DFT results

1. tetragonal ScPt₅Sb (P4/mmm): r2SCAN volume 17.3 Å³/atom
2. triclinic Sm₂As₄O₉ (P1̄): r2SCAN volume 15.4 Å³/atom
3. cubic Tl₂TiCl₆ (Fm3̄m): r²SCAN+rVV10 field gradient Vzz (Tl) 0.00 ×10²¹ V/m², field gradient Vzz (Ti) 0.00 ×10²¹ V/m², field gradient Vzz (Cl) 6.02 ×10²¹ V/m², field gradient's asymmetry (Cl) 0.00, quadrupole coupling size (Cl) 11.9 MHz, highest NQR line (Cl) 5.95 MHz
4. monoclinic K₅Ag₆TbCu₂F₃₂(101) surface (C2): r2SCAN (remark: may be polar) surface energy 0.29 J/m2